Calculated properties

Crystal	Symmetry	Functional	Result
trigonal YZr2As3	P-3m1, no. 164	PBEsol	logarithmic average phonon frequency ω_log 16.0 meV; clean-limit London penetration depth 59 nm; coherence length ξ of the defect-free superconductor 1346 nm; twice the first moment of the Eliashberg function α²F(ω) 141 meV²
BaCa2Au4	Immm	PBEsol	logarithmic average phonon frequency ω_log 7.3 meV; twice the first moment of the Eliashberg function α²F(ω) 25 meV²
rhombohedral Ba2Pt	R-3m, no. 166	PBEsol	logarithmic average phonon frequency ω_log 6.4 meV; twice the first moment of the Eliashberg function α²F(ω) 9 meV²
cubic ScAu2In	Fm-3m, no. 225	PBEsol	logarithmic average phonon frequency ω_log 5.8 meV; clean-limit London penetration depth 42 nm; coherence length ξ of the defect-free superconductor 532 nm; Fermi-surface variation of the superconducting energy gap Δ 60 %; twice the first moment of the Eliashberg function α²F(ω) 68 meV²
orthorhombic PtGa	Pnma, no. 62	PBEsol	logarithmic average phonon frequency ω_log 9.7 meV; clean-limit London penetration depth 38 nm; coherence length ξ of the defect-free superconductor 3744 nm; twice the first moment of the Eliashberg function α²F(ω) 82 meV²
Rh2HgBi3	Fmm2	PBEsol	logarithmic average phonon frequency ω_log 9.5 meV; clean-limit London penetration depth 60 nm; coherence length ξ of the defect-free superconductor 1216 nm; twice the first moment of the Eliashberg function α²F(ω) 56 meV²
cubic LiZnSi	F-43m, no. 216	PBEsol	logarithmic average phonon frequency ω_log 18.7 meV; clean-limit London penetration depth 35 nm; coherence length ξ of the defect-free superconductor 808 nm; Fermi-surface variation of the superconducting energy gap Δ 18 %; twice the first moment of the Eliashberg function α²F(ω) 324 meV²
V3Re3OsSi	R-3m	PBEsol	logarithmic average phonon frequency ω_log 22.1 meV; twice the first moment of the Eliashberg function α²F(ω) 170 meV²
orthorhombic ZrTcGa	Imma, no. 74	PBEsol	logarithmic average phonon frequency ω_log 15.8 meV; clean-limit London penetration depth 58 nm; coherence length ξ of the defect-free superconductor 523 nm; twice the first moment of the Eliashberg function α²F(ω) 144 meV²
hexagonal Li2NbAgB4	P-6m2, no. 187	PBEsol	logarithmic average phonon frequency ω_log 24.6 meV; twice the first moment of the Eliashberg function α²F(ω) 579 meV²
PdAu2	I4/mmm	PBEsol	logarithmic average phonon frequency ω_log 11.0 meV; twice the first moment of the Eliashberg function α²F(ω) 22 meV²
cubic BaIrSb	P2_13, no. 198	PBEsol	logarithmic average phonon frequency ω_log 8.7 meV; twice the first moment of the Eliashberg function α²F(ω) 30 meV²
trigonal Ba2CuSi2P	P3m1, no. 156	PBEsol	logarithmic average phonon frequency ω_log 19.0 meV; clean-limit London penetration depth 86 nm; coherence length ξ of the defect-free superconductor 1462 nm; twice the first moment of the Eliashberg function α²F(ω) 233 meV²
tetragonal YTe2	P4/nmm, no. 129	PBEsol	logarithmic average phonon frequency ω_log 8.9 meV; clean-limit London penetration depth 48 nm; coherence length ξ of the defect-free superconductor 2885 nm; twice the first moment of the Eliashberg function α²F(ω) 53 meV²
orthorhombic BaSrAl2Si2	Pmm2, no. 25	PBEsol	logarithmic average phonon frequency ω_log 11.6 meV; clean-limit London penetration depth 78 nm; coherence length ξ of the defect-free superconductor 67 nm; Fermi-surface variation of the superconducting energy gap Δ 54 %; twice the first moment of the Eliashberg function α²F(ω) 205 meV²
cubic AlP2	Pa-3, no. 205	PBEsol	logarithmic average phonon frequency ω_log 23.5 meV; clean-limit London penetration depth 53 nm; coherence length ξ of the defect-free superconductor 172 nm; Fermi-surface variation of the superconducting energy gap Δ 16 %; twice the first moment of the Eliashberg function α²F(ω) 467 meV²